With r²SCAN, we obtain for orthorhombic Sr<sub>3</sub>AcAl<sub>8</sub> (Pmma, #51) (remark: the magnetic order is undecided) a largest local moment of 0.14 μ_B, a saturation magnetization of 0.03 T and an abs(P(E<sub>F</sub>)) of 14 %.

Calculations on the (01-12) face of huntite (CaMg<sub>3</sub>(CO<sub>3</sub>)<sub>4</sub>) with r²SCAN yield a γ<sub>surf</sub> of 0.79 J m⁻².

With r2SCAN+rVV10 with HSE06 band edges, we obtain for Fm-3m SrTe(100) on F-43m AlAs(110) an E<sub>v</sub>(SrTe) - E<sub>v</sub>(AlAs) of 0.0822 eV and an E<sub>c</sub>(SrTe) - E<sub>c</sub>(AlAs) of 0.300 eV.

Calculations on orthorhombic CaRhBi<sub>2</sub> (Cmcm, #63) with r2SCAN+rVV10 yield a Ca 3d PDOS at E<sub>F</sub> (states/eV/Ca atom) of 0.14, a Rh 4d PDOS at E<sub>F</sub> (states/eV/Rh atom) of 0.37, a Bi 6s PDOS at E<sub>F</sub> (states/eV/Bi atom) of 0.032 and a Bi 6p PDOS at E<sub>F</sub> (states/eV/Bi atom) of 0.25.